At the r2SCAN meta-GGA level, AlSbO4 in Cmmm shows a calculated least direct gap of 2.70 eV.
At the HSE06 hybrid DFT level, MoSeS in P-3m1 shows a calculated least direct gap of 1.99 eV.
At the r²SCAN+D4 level, Zn2FeRu(P2O7)2 in P-1 shows a calculated least direct gap of 1.29 eV.
According to HSE06 hybrid DFT, AlNb(PO4)2(SO4) in No. 9 has a calculated least direct gap of 4.36 eV and a calculated band gap with spin-orbit coupling of 4.35 eV.
At the HSE06 hybrid DFT level, Mg2VO4 in No. 141 shows a calculated least direct gap of 2.36 eV, a density of 3.78 g/cm³ and an energy above competing phases of 70 meV/atom. Experimentally, Mg2VO4 (spinel, Fd-3m) has a density of 3.66 g/cm³ (X-ray density).
According to HSE06 hybrid DFT, CrAl in No. 227 (remark: HSE06's gap comes out well under the semilocal one, so its electrons may have settled in another state) has a calculated least direct gap of 1.60 eV.
At the GW (G0W0@r²SCAN) level, Ga2Se5 in C2/m shows a calculated least direct gap of 2.37 eV, a quasiparticle weight at valence top of 0.75, a quasiparticle weight at conduction bottom of 0.77, a calculated band gap with spin-orbit coupling of 1.97 eV and a calculated least direct gap with spin-orbit coupling of 2.34 eV.
At the HSE06 hybrid DFT level, BeSi4O9 in No. 5 shows a calculated least direct gap of 7.76 eV.
According to r²SCAN+U, Fe4As5O13 in P-1 has a calculated least direct gap of 1.19 eV.
At the HSE06 hybrid DFT level, Ba3BiO6 in No. 148 shows a calculated least direct gap of 0.41 eV.
At the r²SCAN+U+rVV10 level, CrIrCl6 in No. 5 shows a calculated least direct gap of 1.77 eV and a calculated band gap with spin-orbit coupling of 1.57 eV.
At the HSE06 hybrid DFT level, LiPbVCl6 in P312 shows a calculated least direct gap of 2.86 eV and a calculated band gap with spin-orbit coupling of 2.81 eV.
At the HSE06 hybrid DFT level, LiPuSn2Se4 in No. 10 shows a calculated least direct gap of 1.16 eV.
According to HSE06 hybrid DFT, PbSnTe2 in No. 166 has a calculated least direct gap of 0.66 eV.
According to HSE06 hybrid DFT, CaPb2Br6 in No. 166 has a calculated least direct gap of 3.52 eV, a calculated band gap with spin-orbit coupling of 2.95 eV and a calculated least direct gap with spin-orbit coupling of 2.95 eV.
At the HSE06 hybrid DFT level, Ca6P2NCl3 in No. 12 shows a calculated least direct gap of 2.69 eV and a calculated band gap with spin-orbit coupling of 2.57 eV.
At the HSE06 hybrid DFT level, Lu4Ga2O9 in No. 14 shows a calculated least direct gap of 4.99 eV, a density of 8.11 g/cm³ and an energy above competing phases of 35 meV/atom.
According to HSE06 hybrid DFT, Rb2GeI2Cl2 in No. 139 has a calculated least direct gap of 2.08 eV, a calculated band gap with spin-orbit coupling of 2.01 eV and a calculated least direct gap with spin-orbit coupling of 2.01 eV.
According to HSE06 hybrid DFT, Na1.5Li1.5AlF6 garnet has a calculated least direct gap of 9.72 eV and a calculated band gap with spin-orbit coupling of 9.72 eV.
According to HSE06 hybrid DFT, K2HgF5 in No. 15 has a calculated least direct gap of 1.55 eV and a calculated band gap with spin-orbit coupling of 1.57 eV.
According to HSE06 hybrid DFT, Li2AgSb in No. 216 has a calculated least direct gap of 0.84 eV, a calculated band gap with spin-orbit coupling of 0.65 eV and a calculated least direct gap with spin-orbit coupling of 0.65 eV.
According to HSE06 hybrid DFT, CuCoGeS4 in No. 74 has a calculated least direct gap of 0.96 eV and a calculated band gap with spin-orbit coupling of 0.94 eV.
According to HSE06 hybrid DFT, In2GaTiBr6 in No. 2 has a calculated least direct gap of 2.20 eV.
At the HSE06 hybrid DFT level, double perovskite bismuth nickel manganese oxide in No. 14 shows a calculated least direct gap of 2.09 eV and a calculated band gap with spin-orbit coupling of 1.84 eV.